At the r2SCAN+SOC level, Sc3Se (#1) shows an electronic DOS in a window of about ±0.4 eV centered on the Fermi energy of 1.092 states/eV per atom. At the DD-r2SCANH with spin-orbit coupling level, pyrochlore Lu2Ti2O7 shows a calculated bandgap energy of 4.8 eV. According to DFT (r2SCAN), CuPbAs (P-6m2) has a volume of 22 Å^3/atom. According to hybrid DFT (HSE06), spinel MnGa2O4 has a calculated bandgap energy of 3.2 eV. According to hybrid DFT (HSE06), Ba3AlO4F (#140) has a calculated bandgap energy of 5.5 eV. According to r2SCAN with spin–orbit coupling, hole carriers in C10H8CdCl2N2 (#50) has a thermoelectric power at 300 K and a carrier density of 1e+18 cm⁻³ of 681 μV K⁻¹, a thermoelectric power at 300 K and a carrier density of 1e+19 cm⁻³ of 483 μV K⁻¹, a thermoelectric power at 300 K and a carrier density of 1e+20 cm⁻³ of 284 μV K⁻¹ and a thermoelectric power at 300 K and a carrier density of 1e+21 cm⁻³ of 91 μV K⁻¹. At the r2SCAN+U level, NpCm2O6 (#164) (remark: One compound that might be among its lowest competing phases, Np4Cm6O19 (structure by analogy, space group Cm, with 29 atoms in its primitive cell), went uncalculated, so the energy above the hull may be too low) shows a convex hull distance ΔE_hull of 0.0 meV/atom. At the r2SCAN+rVV10 with HSE06 band edges level, a film of tetragonal ZnP2(001) on pyroxene-type BiGaO3(100) shows a barrier height for holes going from ZnP2 to BiGaO3 of 1.71 eV and a barrier height for electrons going from BiGaO3 to ZnP2 of 0.90 eV. At the DFT (r2SCAN) level, CaPd2Al2 (#139) shows a volume of 19 Å^3/atom. According to DFT (r2SCAN), the (110) surface of K2CdCr2O8·2H2O (P-1) (ending in O over O and H) has a surface energy per unit area of 0.3 J/m2. At the r2SCAN+rVV10 level, the 193Ir Mössbauer spectrum of Ba5IrBi2 (Pnma) shows an Ir isomer shift relative to Ir metal of 2.64 mm/s. According to DFT-PBEsol, YAl (001) (#63) (d_slab = 11.0 Å) has a surface energy per unit area of 1.3 J/m2.